Calculated properties

Task: estimate the DFT-HSE06 result for TiSn [P63/mmc, hexagonal].
Answer: density of states within about 0.2 eV of the Fermi level 0.336 states/eV per atom and mean Fermi velocity 4.245 10⁵ m/s

Q: What does r²SCAN+SOC give for MnNi2Al3 [P4/mmm, tetragonal]?
A: The density of states within about 0.2 eV of the Fermi level is 0.465 states/eV per atom, the largest spin moment on one atom is 2.732 μB and the largest orbital moment on one atom, in size is 0.014 μB.

Q: What does MS0 give for Sn3SiC [Ima2] (remark: doubtful)?
A: The density of states within about 0.2 eV of the Fermi level is 0.294 states/eV per atom.

Q: What does PBEsol+D3 give for In3Sb2 [P-3m1, trigonal]?
A: The density of states within about 0.2 eV of the Fermi level is 0.357 states/eV per atom.